Calculated properties

ZrNb<sub>2</sub>Al<sub>4</sub> intermetallic (No. 139) was studied in r2SCAN, where its elastic shear modulus equals 94.1 GPa, its modulus of elasticity in tension equals 230 GPa, its Poisson ratio equals 0.22, its crystal density equals 5.20 g/cm³, its modulus of hydrostatic compression equals 136 GPa and its A<sub>U</sub> equals 0.20.

Cu3TiO4 (P2/m) was studied in r2SCAN+U, where its density-of-states mass of conduction electrons equals 3.0 m_e, its effective density of states in the conduction band at room temperature equals 1.3e+20 per cm³, its gap to the next-higher conduction band in the same spin channel equals 0.10 eV, its valence-band hole effective mass equals 4.5 m_e, its hole DOS effective mass equals 7.3 m_e and its effective density of states for holes at room temperature equals 5e+20 per cm³.

Within WC, a neutral sulfur vacancy defect (site 3 of 3) in lanthanum chromium aluminum sulfide La<sub>3</sub>CrAlS<sub>7</sub> (No. 173) (vs. pure elements, 24 atoms/cell) (remark: doubtful: it includes the strain energy of another functional's geometry) is found to have an E<sub>f</sub> of 3.66 eV.

the potassium lanthanum zirconium sulfide K<sub>3</sub>La<sub>3</sub>ZrS<sub>8</sub> (No. 166) was studied in r2SCAN+rVV10, where its V<sub>zz</sub>(K) equals -1.54 ×10²¹ V/m², its electric field gradient asymmetry η at the potassium nucleus equals 0.19, its abs(C<sub>Q</sub>) for K equals 2.25 MHz, its highest nuclear quadrupole resonance frequency of potassium equals 1.13 MHz, its V<sub>zz</sub>(La) equals 8.65 ×10²¹ V/m² and its electric field gradient asymmetry η at the lanthanum nucleus equals 0.20.

Within r2SCAN+U, the neodymium cobalt platinum oxide Nd<sub>2</sub>CoPtO<sub>6</sub> (No. 14) (for T = 600 K) is found to have a phonon frequency at 50% of cumulative κ<sub>lat</sub> (grain size 100 nm) of 62 cm⁻¹ and a phonon frequency at 90% of cumulative κ<sub>lat</sub> (grain size 100 nm) of 213 cm⁻¹.

BaRh2Ge2 (Fddd) was studied in r2SCAN, where its volume per atom equals 21.8 A^3/atom.

SiC<sub>2</sub>N<sub>4</sub> (110) (Pn-3m) on AlGaAs<sub>2</sub> (100) (P-4m2) [zincblende (110)] was studied in r2SCAN+rVV10, where its work of separation equals 0.85 J m-2, its minimum atom–atom distance between film and substrate equals 1.90 Å and its interface dipole (ID) equals 1.11 eV.

AlZn<sub>2</sub>AsO<sub>6</sub> (No. 15) was studied in r2SCAN, where its E_above_hull equals 41 meV/atom, its cohesive energy E<sub>c</sub> equals 4.61 eV per atom and its crystal density equals 5.39 g/cm³.

the calcium chromium nitride Ca<sub>2</sub>CrN<sub>3</sub> (No. 2) (for T = 600 K) was studied in r2SCAN, where its phonon frequency at 50% of cumulative κ<sub>lat</sub> (grain size 100 nm) equals 99 cm⁻¹ and its phonon frequency at 90% of cumulative κ<sub>lat</sub> (grain size 100 nm) equals 335 cm⁻¹.

The (211) surface of tantalum manganese boride Ta<sub>2</sub>MnB<sub>2</sub> (No. 127) was studied in r2SCAN+rVV10, where its work function φ equals 4.32 eV.

Within PBEsol, Al<sub>5</sub>N<sub>2</sub>SbP<sub>2</sub> (No. 8) is found to have an E<sub>form</sub> of -0.60 eV per atom.

Ti<sub>5</sub>MnIr<sub>4</sub> intermetallic (No. 123) was studied in r2SCAN, where its Fermi-level density of states equals 0.49 per eV per atom.

CaYZn intermetallic (No. 8) was studied in r2SCAN, where its volume per atom equals 28.2 A^3/atom.

Within HSE06, K<sub>3</sub>AsF<sub>6</sub>Cl<sub>2</sub> (No. 12) is found to have a computed E<sub>g</sub> (direct) of 5.01 eV and a computed SOC-corrected band gap of 5.01 eV.

Within r2SCAN+rVV10, BiPS<sub>4</sub> (No. 14) is found to have a hole DOS effective mass of 5.7 m_e, an effective density of states for holes at room temperature of 3.4e+20 per cm³ and a splitting of the top two valence bands of 0.00 eV.

Sr<sub>2</sub>Au intermetallic (No. 58) (-1.2% equibiaxial strain in (010)) was studied in PET-MAD-S 1.6 (machine-learned potential), where its lowest zone-center optical phonon frequency (negative if imaginary) equals 29.43 cm⁻¹.

Within r2SCAN+rVV10, the mercury cadmium telluride HgCdTe<sub>2</sub> (No. 115) is found to have a mean α<sub>L</sub> (100 K) of 1.8 ppm/K, a mean α<sub>L</sub> (200 K) of 3.5 ppm/K, a mean α<sub>L</sub> (300 K) of 3.9 ppm/K, a mean α<sub>L</sub> (400 K) of 4.1 ppm/K, a mean α<sub>L</sub> (500 K) of 4.1 ppm/K and a mean α<sub>L</sub> (700 K) of 4.2 ppm/K.

ZrPd<sub>2</sub>Ga intermetallic (No. 194) was studied in MACE-MPA-0 (machine-learned potential), where its volume per atom equals 17.5 A^3/atom.

Within PET-MAD-S 1.6 (machine-learned potential), Cu2HfP2 (P-3m1) (at 2 GPa) is found to have a lowest zone-center optical phonon frequency (negative if imaginary) of 108.3 cm⁻¹.

Ga<sub>3</sub>AgAsPSe<sub>2</sub> (No. 1) was studied in OFR2 (remark: doubtful: it includes the strain energy of another functional's geometry), where its E<sub>form</sub> equals -0.43 eV per atom.

Within HSE06 with spin–orbit coupling, Zn<sub>2</sub>Ge<sub>2</sub>As<sub>3</sub>P (No. 5) is found to have an electrical conductivity per relaxation time σ/τ of the undoped material at 900 K of 0.0019 ×10¹⁸ per Ω m s.

Within r2SCAN+rVV10, the barium strontium arsenide BaSrAs (No. 11) is found to have a ħω_p of 1.60 eV, a Fermi velocity v<sub>F</sub> (rms) of 3.85 ×10⁵ m/s, a ρλ of 75.8 ×10⁻¹⁶ Ω m², a minimum plasma frequency of 0.72 eV, a highest plasma frequency ω<sub>p</sub> in any direction of 2.40 eV and a ρλ along the most favorable axis of 35.7 ×10⁻¹⁶ Ω m².

Within r2SCAN+U+rVV10, CsScVI6 (P312) is found to have an E_above_hull of 65 meV/atom, a crystal density of 4.05 g/cm³ and a spin-orbit-corrected formation energy per atom of -1.237 eV per atom.

the manganese gallium chloride MnGaCl<sub>5</sub> (No. 15) was studied in r2SCAN+U+rVV10, where its spacing between the uppermost valence band and the next one of like spin equals 0.37 eV.